Formula & Space group & System & Method & Result \\
\hline
monoclinic MnFe2Cl8 & C2/m, No. 12 & - & r2SCAN+U+rVV10 & electron density-of-states effective mass 12 m₀; Nc at 300 K 1e+21 cm⁻³; splitting between the lowest CB and the next like-spin CB 0.02 eV; m*_DOS,h 18 m₀; effective density of states in the valence band at 300 K 1.9e+21 cm⁻³; valence-band separation Ev1 − Ev2 within the VBM spin channel 0.18 eV \\
(10-14) rhombohedral ordered Mg0.5Zn0.5Te0.5Se0.5 surface & R3m, No. 160 & outermost layer Mg, subsurface TeSe, from the bulk band edges & HSE06 & surface ionization potential (IP) 5.8 eV \\